## LaAl₀.₅Lu₀.₅O₃/Sr₀.₅Pb₀.₅Zr₀.₇₅Ti₀.₂₅O₃ grown on LaAl₀.₅Lu₀.₅O₃(001)
a dielectric-dependent hybrid with spin–orbit coupling results
remark: this method failed a lab check: barrier for electrons
conduction-band offset (Sr₀.₅Pb₀.₅Zr₀.₇₅Ti₀.₂₅O₃ minus LaAl₀.₅Lu₀.₅O₃): -2.312 eV

## Cd2Zn2Se3Te (R3m)
DFT-PBEsol results
formation energy per atom: -0.5 eV atom⁻¹

## TlYIn₂Br₆ (R3, no. 146)
r2SCAN+rVV10 results
E_above_hull: 60 meV/atom
cohesive energy: 3.39 eV atom⁻¹
calculated density: 4.75 g cm⁻³
energy of formation including the spin-orbit interaction: -1.281 eV atom⁻¹

## MgInUCl6 (P-31c)
r2SCAN+U results
E_above_hull: 54 meV/atom
calculated density: 3.47 g cm⁻³